DFT results

At the SevenNet-l3i5 (machine-learned potential) level, K₂PRb [P4/mmm] (ordering with P4/mmm symmetry, 67% of pairs unlike) shows a transverse acoustic velocity v_T in polycrystalline form of 1.740 km/s and a θ_D from elastic constants of 172.9 K. According to N12, Al3As2Sb [Imm2] has a transverse acoustic velocity v_T in polycrystalline form of 3.089 km/s and a θ_D from elastic constants of 353.2 K. According to PET-OMat-S (machine-learned potential), Ti6Mo3WAl2 [I4mm] has a transverse acoustic velocity v_T in polycrystalline form of 1.767 km/s and a θ_D from elastic constants of 236.4 K. At the DFT (PBEsol) level, As₂CsF₈Rb [C2] shows a transverse acoustic velocity v_T in polycrystalline form of 1.087 km/s and a θ_D from elastic constants of 134.2 K. According to DFT (PBEsol), Ru₂V₃ [C2/m] has a transverse acoustic velocity v_T in polycrystalline form of 3.687 km/s and a θ_D from elastic constants of 521.1 K. According to PET-OMat-S (machine-learned potential), SrPdIn2Ga2 [Cmc21] has a transverse acoustic velocity v_T in polycrystalline form of 1.784 km/s and a θ_D from elastic constants of 208.3 K. According to DFT (PBEsol), AcLuO₂Se [C2/m] has a transverse acoustic velocity v_T in polycrystalline form of 2.390 km/s, a θ_D from elastic constants of 297.2 K and a directionally averaged hole effective mass (harmonic mean) of 1.102 m_0. According to DFT (PBEsol), LiNa₂SSe₃Ta [Cm] has a transverse acoustic velocity v_T in polycrystalline form of 1.163 km/s and a θ_D from elastic constants of 115.0 K.